Computed values

rhombohedral Ni3Fe (R-3m) by r2SCAN+rVV10 → unit-cell volume (hexagonal axes) 129.2 Å³, number of atoms in the cell 12
orthorhombic MgLaScIn (Imm2) by DFT-PBEsol → unit-cell volume (Z = 2) 205.2 Å³, volume per atom 25.65 Å³
CsBrF2 (C2/m) by r2SCAN+rVV10 → unit-cell volume 545.8 Å³, number of formula units Z 6
monoclinic W3SnS6Se2 (Pm) by optB88-vdW → unit-cell volume 247.5 Å³, number of formula units Z 1, volume per atom 20.63 Å³
tiemannite (mercury(II) selenide) by r2SCAN+rVV10 → unit-cell volume 232.2 Å³, number of atoms in the cell 8
chalcopyrite cadmium germanium diphosphide by r2SCAN0 → unit-cell volume (Z = 4) 354.4 Å³
hexagonal Ba2PtCuBi2 (P-6m2) by DFT-r2SCAN → unit-cell volume (Z = 1) 188.2 Å³
orthorhombic lead diselenide (Pnnm) by DFT-HSE06 → unit-cell volume (Z = 2) 193.3 Å³